We ran DFT-PBEsol on Mg6MnAs2 in P-62m, #189 and found that its cell volume V is 177.1 Å³ and its number of formula units Z is 1.
When IrCu3 in Pmm2, #25 is calculated with DFT-r2SCAN, the volume of the unit cell is 49.40 Å³, the number of atoms in the cell is 4 and the volume per atom is 12.35 Å³.
We ran MS2 on ScW2Al4 in I4/mmm and found that its unit-cell volume (14 atoms) is 228.6 Å³ and its volume per atom is 16.33 Å³.
We ran DFT-r2SCAN on MgLaPd2 in P4/mmm, #123 and found that its conventional cell volume (4 atoms) is 80.90 Å³ and its volume per atom is 20.22 Å³.
When Tb2CuB8O16 in P2_1/c, #14 is calculated with DFT-r2SCAN, the volume of the unit cell (Z = 2) is 531.4 Å³ and the volume per atom is 9.840 Å³.
We ran DFT-r2SCAN on full-Heusler Co2FeGa and found that its volume of the unit cell is 182.4 Å³ and its number of atoms in the cell is 16.
When HfZrTaS6 in Cm, #8 is calculated with HSE06+D3(BJ), the unit cell volume is 360.3 Å³ and the number of formula units Z is 2.
When LaAuIn5 in P4/mmm, #123 is calculated with SCAN, the volume of the conventional unit cell (7 atoms) is 175.6 Å³.
We ran DFT-r2SCAN on ZrMnSi in P-62m, #189 and found that its cell volume (Z = 3) is 146.7 Å³ and its volume per atom is 16.30 Å³.
We ran DFT-r2SCAN on CaGe2O5 in Pbam and found that its conventional cell volume is 347.2 Å³ and its number of atoms in the cell is 32.
We ran PET-OMat-S+D3(BJ) (machine-learned potential) on bismuth thiobromide in P2_1/m, #11 and found that its unit cell volume (6 atoms) is 179.3 Å³.
When PtCu in R-3m, #166 is calculated with MEAM (force field), the conventional cell volume (hexagonal axes) is 164.9 Å³, the number of formula units Z is 6 and the volume per atom is 13.75 Å³.